Within HSE06, Ge2Bi3SbTe8 in Cm is found to have a calculated band gap of 0.56 eV. Within HSE06, Cm4TiO4Se4 in C2/m is found to have a calculated band gap of 1.24 eV. Within HSE06, CaPtGeSi in Cmcm, no. 63 is found to have a calculated band gap of 0.00 eV. Ba3Sr3P3I2Cl in Cm, no. 8 was studied in PBEsol, where its calculated band gap equals 1.29 eV. Within HSE06, Co2P3O10 in P-1, no. 2 is found to have a calculated band gap of 1.40 eV. the radium cerium platinum oxide Ra2CePtO6 in Fm-3m, no. 225 was studied in HSE06, where its calculated band gap equals 3.04 eV. Within HSE06, Ba8Te4Se3S in R-3m is found to have a calculated band gap of 2.37 eV. Within WC, LiThNTe in R-3m is found to have a calculated band gap of 0.96 eV. Within HSE06, InSnMoO6 in P42nm is found to have a calculated band gap of 2.29 eV. AgW2O2Br6 in Cm, no. 8 was studied in r2SCAN+U+rVV10, where its calculated band gap equals 0.00 eV. Within HSE06, the lithium scandium neptunium sulfide Li3Sc2NpS6 in C2/m, no. 12 is found to have a calculated band gap of 1.55 eV. PdAu6Sn intermetallic in P-6m2, no. 187 was studied in HSE06, where its calculated band gap equals 0.00 eV. CdPb4S5 in I4/mmm (-1% uniaxial strain along [100]) was studied in GW (G0W0@HSE06), where its calculated band gap equals 1.29 eV. Os2TaAl intermetallic in Fm-3m, no. 225 was studied in HSE06, where its calculated band gap equals 0.22 eV. Within r2SCAN, SrIrNiZn intermetallic in R3m, no. 160 is found to have a calculated band gap of 0.00 eV. Within r2SCANh, AgBiCu23As7S32 in P-42m is found to have a calculated band gap of 0.31 eV. Sn4CdTe5 in I4 (on the lattice of Sn4GeTe5) was studied in HSE06, where its calculated band gap equals 0.00 eV. the tantalum titanium niobium germanide TaTiNb4Ge4 in P4/m, no. 83 (+0.75% biaxial strain in the (110) plane) was studied in PBEsol+DMFT, where its calculated band gap equals 0.00 eV. Within HSE06, the francium indium oxide FrInO2 in I-42d, no. 122 is found to have a calculated band gap of 3.09 eV. Within r2SCAN, Fe2VGa in Fm-3m is found to have a calculated band gap of 0.00 eV. Pb3Sb2O8 in C2/m, no. 12 (-3% biaxial strain in the (001) plane) was studied in HSE06, where its calculated band gap equals 3.12 eV. La2O2Se in P-3m1, no. 164 (at 0.5 GPa) was studied in HSEsol, where its calculated band gap equals 3.26 eV. Within r2SCAN, SrZn2InGa intermetallic in I4mm, no. 107 is found to have a calculated band gap of 0.00 eV. the calcium lanthanum magnesium nitride Ca2LaMgN in P4/mmm, no. 123 was studied in r2SCAN+rVV10, where its calculated band gap equals 0.00 eV. the protactinium uranium carbide PaUC2 in R-3m, no. 166 was studied in r2SCAN, where its calculated band gap equals 0.00 eV. Within HSE06, C8H10FNO4 in C2, no. 5 is found to have a calculated band gap of 6.16 eV. Sc4SeS5 in C2/m, no. 12 was studied in r2SCAN, where its calculated band gap equals 0.44 eV. YSc2In2N5 in Cm (+3% biaxial strain in the (001) plane) was studied in rMS-RPBEl, where its calculated band gap equals 1.49 eV. Within HSE06, B13O6S9 in P3, no. 143 is found to have a calculated band gap of 4.01 eV. A sheet of PbFI was studied in HSE06, where its calculated band gap equals 3.23 eV. CsAlAsH in P3m1, no. 156 (+2.4% biaxial strain in the (0001) plane, other dimensions held) was studied in PBEsol, where its calculated band gap equals 1.48 eV. Ni3InAs in Pmmn was studied in HSE06, where its calculated band gap equals 0.00 eV.